Simulation summary

With r2SCAN meta-GGA, we obtain for Ge2Pd8S (C2/m) a Drude plasma energy ħΩ_p of 3.81 eV, a √⟨v_F²⟩ of 4.95 ×10⁵ m/s, a figure of merit ρ0λ of 17.9 ×10⁻¹⁶ Ω m², a ħω_p,min of 2.96 eV, a maximum plasma frequency of 4.45 eV and a resistivity–mean free path product along the best axis of 15.3 ×10⁻¹⁶ Ω m².
Calculations on Cr2PaS6Tl3 (C2/m) with r2SCAN meta-GGA yield a shortest Cr–S bond length of 2.43 angstrom, a shortest Pa–S bond length of 2.65 angstrom and a shortest Tl–S bond length of 3.26 angstrom.
Calculations on Li2PaPuSe4 (P2/m) with HSE06 hybrid DFT yield a calculated band gap in one spin channel of 2.68 eV.
With r2SCAN meta-GGA, we obtain for AsCu2La2O2S (P4mm) a λ at the reflectance dip of 730 nm and a reflectance R(λ_dip) of 12 %.
With r2SCAN with HSE06 band edges, we obtain for a vacancy on the Al sublattice in Al4O15Sc2Sr6 (C2) (4c site (0.19, 0.04, 0.76), most favorable growth conditions for this defect) (remark: further charges may be stable) a defect formation energy of the -3 charge state for EF at the valence band edge of 9.98 eV.
Calculations on AgFO4 (C2/m) with r2SCAN+rVV10 yield a Vzz at the F nucleus of 17.0 ×10²¹ V/m² and an asymmetry parameter η of the F EFG tensor of 0.01.
With HSE06 hybrid DFT, we obtain for F6Fr2O2 (P1) a calculated band gap of 2.90 eV.
Calculations on Au3Cu on 6H-SiC(000-1) with r2SCAN meta-GGA yield an interfacial energy γ of 1.26 J/m².
Calculations on Y3AgSnS7 (P63) with r2SCAN shifted to the HSE06 gap yield a calculated absorption onset relative to the band gap of 0.25 eV, a direct optical absorption onset E_onset at 10 μm⁻¹ of 3.60 eV, a coefficient of direct absorption for 589 nm light of 0.00 per μm and a theoretical maximum power conversion efficiency of a 0.5 μm thick solar cell from direct absorption of 7.5 %.
Calculations on the (100) surface of GeHf (Fm-3m) (GeHf termination above GeHf) with r2SCAN meta-GGA yield a half the trace of the surface stress tensor (tensile positive) of 2.7 N/m.
With HSE06 hybrid DFT, we obtain for Al2La3O9Sc (P-3m1) a calculated min. direct gap of 4.78 eV and a calculated band gap with SOC of 4.58 eV.
Calculations on electrons in Ba2OBr2 (Ibam) with HSE06 + SOC yield a thermopower S with 1e+18 carriers/cm³ at room temperature of -424 μV/K, a thermopower S with 1e+19 carriers/cm³ at room temperature of -232 μV/K and a thermopower S with 1e+20 carriers/cm³ at room temperature of -80 μV/K.
Calculations on Rb2KTlCl4 (P2/m) with HSE06+BSE yield a binding energy of the first direct exciton of 0.967 eV, an excitation energy of the lowest-lying bright excitonic state of 4.137 eV and a n at 589 nm including e–h interaction of 1.894.
Calculations on Gd2HfO5 (Pnma) (for T = 600 K) with r2SCAN meta-GGA yield a phonon frequency below which 50% of the heat is carried for a grain size of 100 nm of 61 cm-1 and a phonon frequency below which 90% of the heat is carried for a grain size of 100 nm of 186 cm-1.
Calculations on BNiV (Cmcm) with r2SCAN meta-GGA yield an unscreened Drude plasma energy of 3.48 eV, a minimum unscreened plasma energy over polarizations of 2.30 eV, an energy of the lowest-lying plasmon of 11.96 eV, a solar-weighted absorptance of an optically thick sample of 38 %, a visible light transmittance of a 10 nm film of 16 % and a width of the photon-energy range with hyperbolic dispersion of 0.00 eV.
Calculations on Cu2GeMn (P4/mmm) with r2SCAN meta-GGA yield an avg. Bader vol. (Cu) of 12.4 Å3, an avg. Bader vol. (Mn) of 11.1 Å3 and an avg. Bader vol. (Ge) of 16.1 Å3.
With r2SCAN+rVV10 with HSE06 band edges, we obtain for the 2D heterostructure TeO2/HfNCl a conduction band discontinuity ΔEc (positive if higher in the top layer) of 1.16 eV.
Calculations on As2Ga3GeSb (Imm2) with r2SCAN meta-GGA yield a total magnetic moment per atom of 0.00 μ_B/atom.
With r2SCAN+rVV10 with HSE06 band edges, we obtain for a vacancy on the Se sublattice in ordered BaSe0.25S0.75 (Cmmm) (remark: further charges may be stable) a ZPL energy for hole capture by the +1 charge state of 1.60 eV and a mean phonon energy of the q → q + 1 hole-capture transition with q = +1 of 18 meV.
Calculations on H2I4Pd (P-1) with r2SCAN+rVV10 yield an energy separation between the two highest valence bands of 0.21 eV.
With r2SCAN meta-GGA, we obtain for Ag3AlSr4 (Pmm2) a C11 of 33.2 GPa, a C12 of 26.6 GPa, a C13 of 21.5 GPa, a C22 of 43.4 GPa, a C23 of 26.6 GPa and a C33 of 34.9 GPa.
Calculations on Ca2Au3Ga4Ge (P-4m2) with r2SCAN meta-GGA yield an absorption cross section per unit volume of a small sphere in water from 400 to 700 nm of 20 μm²/μm³ and an absorption cross section per unit volume of a small sphere in water from 700 to 1350 nm of 4.7 μm²/μm³.
With r2SCAN+U, we obtain for Ni3PoO6 (R3) a VB effective density of states at room temperature of 1.4e+20 per cm³, an energy separation to the next valence band of the same spin of 0.04 eV and an absolute energy difference between the majority- and minority-spin VBMs of 0.16 eV.
Calculations on MgTe (F-43m) (on the lattice of MnTe) with GW (G₀W₀@r2SCAN) yield a calculated smallest direct gap of 4.227 eV. When unstrained MgTe (zincblende, F-43m) is measured, the band gap is 3.4 eV (direct, low temperature).
Calculations on AlHf2W (P4/mmm) with r2SCAN meta-GGA yield a Drude plasma energy ħΩ_p of 4.28 eV, a √⟨v_F²⟩ of 5.30 ×10⁵ m/s, a figure of merit ρ0λ of 14.6 ×10⁻¹⁶ Ω m², a ħω_p,min of 3.40 eV, a maximum plasma frequency of 4.66 eV and a resistivity–mean free path product along the best axis of 12.4 ×10⁻¹⁶ Ω m².
Calculations on the (100) surface of Al3CuNi2 (P4/mmm) (half a layer of Ni2Cu termination above 3 Al) with r2SCAN meta-GGA yield an outward displacement of the outermost Ni atoms relative to the slab centre of -0.18 angstrom and an outward displacement of the outermost Cu atoms relative to the slab centre of -0.14 angstrom.
Calculations on Ag2S2SeTe (Cmc21) with r2SCAN+rVV10 shifted to the HSE06 gap yield a static refractive index n(0) of 2.80, an electronic dielectric constant of 7.84, a refractive index at a wavelength of 589 nm of 3.33, an optical birefringence (λ → ∞) of 0.313, a 589 nm birefringence of 0.567 and a direct optical absorption onset E_onset at 1 μm⁻¹ of 2.33 eV.
With r2SCAN meta-GGA, we obtain for the Hf-vacancy pair (Hf_In–V_In) in bixbyite In2O3 a metastable (0/-1) acceptor level above the valence band of 1.02 eV and a metastable (-1/-2) double acceptor level above the valence band of 0.83 eV.
With r2SCAN meta-GGA, we obtain for CuMgVO4 (Cmcm) a band gap pressure coefficient of 12.5 meV/GPa, a calculated dE_g/d ln V of -1.62 eV, a calculated change in the smallest direct energy gap per unit volumetric strain of -2.04 eV and a modulus of hydrostatic compression of 130 GPa.
With r2SCAN meta-GGA, we obtain for ordered Mg0.5Zn0.5Rh3 (C2/m) a Drude plasma energy ħΩ_p of 4.01 eV, a √⟨v_F²⟩ of 3.58 ×10⁵ m/s, a figure of merit ρ0λ of 12.1 ×10⁻¹⁶ Ω m², a ħω_p,min of 3.18 eV, a maximum plasma frequency of 4.38 eV and a resistivity–mean free path product along the best axis of 11.3 ×10⁻¹⁶ Ω m².
With r2SCAN + SOC, we obtain for conduction-band electrons in K2S5 (P212121) a thermopower S with 1e+18 carriers/cm³ at 900 K of -720 μV/K, a thermopower S with 1e+19 carriers/cm³ at 900 K of -522 μV/K, a thermopower S with 1e+20 carriers/cm³ at 900 K of -324 μV/K and a thermopower S with 1e+21 carriers/cm³ at 900 K of -132 μV/K.
With HSE06 hybrid DFT, we obtain for C10H11Cl2N3Pd (P-1) a calculated min. direct gap of 4.17 eV and a calculated band gap with SOC of 4.13 eV.